GeIrSi₂Sr (space group I4mm, no. 107); DFT-r2SCAN; R at λ = 450 nm: 42 %; R at λ = 550 nm: 53 %; R at λ = 633 nm: 60 %; R at λ = 650 nm: 61 %
MgCu4Si2 (space group R-3m); DFT-r2SCAN; R at λ = 450 nm: 53 %; R at λ = 550 nm: 51 %; R at λ = 633 nm: 49 %; R at λ = 650 nm: 50 %
HfNi₂Ti (space group R3̄m, no. 166); DFT-r2SCAN; R at λ = 450 nm: 42 %; R at λ = 550 nm: 52 %; R at λ = 633 nm: 53 %; R at λ = 650 nm: 52 %
Sr2PtGe2 (space group C2/m); DFT-r2SCAN; R at λ = 450 nm: 41 %; R at λ = 550 nm: 45 %; R at λ = 633 nm: 46 %; R at λ = 650 nm: 45 %
La₄Pd (space group I4/m, no. 87); DFT-r2SCAN; R at λ = 450 nm: 57 %; R at λ = 550 nm: 64 %; R at λ = 633 nm: 65 %; R at λ = 650 nm: 65 %
Cr₂MoV (space group F4̄3m, no. 216); DFT-r2SCAN; R at λ = 450 nm: 60 %; R at λ = 550 nm: 61 %; R at λ = 633 nm: 59 %; R at λ = 650 nm: 58 %
CaGa₅ (space group Immm, no. 71); DFT-r2SCAN; R at λ = 450 nm: 72 %; R at λ = 550 nm: 75 %; R at λ = 633 nm: 75 %; R at λ = 650 nm: 75 %
Zr4ZnGa (space group P4/mcc); DFT-r2SCAN; R at λ = 450 nm: 55 %; R at λ = 550 nm: 56 %; R at λ = 633 nm: 54 %; R at λ = 650 nm: 53 %
NVW (space group P4/nmm, no. 129); DFT-r2SCAN; R at λ = 450 nm: 55 %; R at λ = 550 nm: 53 %; R at λ = 633 nm: 52 %; R at λ = 650 nm: 51 %
AuMg₄ (space group I4/m, no. 87); DFT-r2SCAN; R at λ = 450 nm: 85 %; R at λ = 550 nm: 83 %; R at λ = 633 nm: 81 %; R at λ = 650 nm: 81 %
Al₄AuY₅ (space group P4/mmm, no. 123); DFT-r2SCAN; R at λ = 450 nm: 56 %; R at λ = 550 nm: 58 %; R at λ = 633 nm: 61 %; R at λ = 650 nm: 60 %
AlAuGa₂Sr (space group Imm2, no. 44); DFT-r2SCAN; R at λ = 450 nm: 52 %; R at λ = 550 nm: 60 %; R at λ = 633 nm: 59 %; R at λ = 650 nm: 59 %
NiSiTa (space group P2₁/m, no. 11); DFT-r2SCAN; R at λ = 450 nm: 49 %; R at λ = 550 nm: 50 %; R at λ = 633 nm: 50 %; R at λ = 650 nm: 50 %
Au₂YZn (space group Fm3̄m, no. 225); DFT-r2SCAN; R at λ = 450 nm: 51 %; R at λ = 550 nm: 72 %; R at λ = 633 nm: 78 %; R at λ = 650 nm: 79 %
ScMg5Pd6 (space group P2/m); DFT-r2SCAN; R at λ = 450 nm: 50 %; R at λ = 550 nm: 60 %; R at λ = 633 nm: 64 %; R at λ = 650 nm: 66 %